We ran r2SCAN meta-GGA on AlAm3O5 (space group I4/mcm) and found that its electric field gradient Vzz at Al is -1.26 ×10²¹ V/m², its ηQ(Al) is 0.00, its abs(CQ) for Al is 4.46 MHz and its highest Al NQR frequency is 1.34 MHz.

We ran r²SCAN + spin-orbit coupling on electron transport in orthorhombic barium disilicide (space group #62) (remark: The undoped crystal's own electrons and holes change the coefficient by 10 μV/K or more up to 10¹⁸ per cm³ at 900 K, and the second set's often at heavier doping and lower temperature too. Those values hang on the gap, and on giving electrons and holes the same relaxation time. r2SCAN usually makes a gap too narrow. HSE06 gives these bands a gap of 1.28 eV) and found that its thermopower S with 1e+18 carriers/cm³ at 900 K is -559 μV K⁻¹, its thermopower S with 1e+19 carriers/cm³ at 900 K is -538 μV K⁻¹, its thermopower S with 1e+20 carriers/cm³ at 900 K is -345 μV K⁻¹ and its thermopower S with 1e+21 carriers/cm³ at 900 K is -161 μV K⁻¹.

We ran r2SCAN meta-GGA on Mn₄GaAl₅ (space group #123) and found that its Ep,mid/Ep,max of the three principal plasma energies is 1, its solar absorptance αs (flat surface) is 38 %, its daylight transmittance at a film thickness of 200 nm is 0.00 %, its −Re(ε)/Im(ε) at a wavelength of 555 nm is 0.17, its 555 nm reflectivity is 59 % and its reflectance difference between polarizations at 555 nm is 11 points.

We ran r2SCAN meta-GGA on a Cd-for-Cu substitution (CdCu) in Cu₂ZnSnSe₂Te₂ (space group #42) (sublattice concentration 1/8) and found that its lattice parameter along the a axis is 8.461 angstrom, its lattice constant b is 8.461 angstrom, its lattice constant c is 11.87 angstrom, its average nearest-neighbor distance at the 4-coordinate dopant site is 2.726 angstrom and its lattice volume change on a per-atom basis is 2.817 %.